Simulation summary

According to DD-r2SCANH with spin-orbit coupling, S3 Sb1 Sc1 in Pnma has a DD-r²SCANH direct–fundamental gap difference E_g,dir − E_g of 0.08 eV.
According to DD-r2SCANH with spin-orbit coupling, La3 O6 Y1 in Ia-3 has a DD-r²SCANH direct–fundamental gap difference E_g,dir − E_g of 0.18 eV.